DFT results

wurtzite GaAs in P63mc; HSE06; calculated E_gap: 1.39 eV [experiment: GaAs (F-43m): band gap = 1.42 eV (298 K, direct)]
MgZn2Cl6 in C2/m; LDA (VWN); calculated E_gap: 4.09 eV